{"formula": "TaYN2", "sg": "R-3m", "xc": "r2SCAN meta-GGA", "Y 4d PDOS per atom integrated over occupied states": 1.7, "occupied Y 4d band center relative to the Fermi level [eV]": -4.29, "Ta 5d PDOS per atom integrated over occupied states": 3.1, "occupied Ta 5d band center relative to the Fermi level [eV]": -4.39, "N 2p PDOS per atom integrated over occupied states": 4.1, "occupied N 2p band center relative to the Fermi level [eV]": -5.41}
{"formula": "AuTaS2", "sg": "P63/mmc", "xc": "r2SCAN meta-GGA", "DOS at the Fermi level (SOC included) [per eV per atom]": 0.10}